Rb₄Mg₃Cl₁₀ (I4/mmm) by r2SCAN+rVV10 => ΔE_hull 0.0 meV atom⁻¹, cohesive energy (E_coh) 3.60 eV atom⁻¹, volumetric mass density 2.89 g cm⁻³
FrPtH (Cmcm) by BEEF-vdW => bulk modulus 19 GPa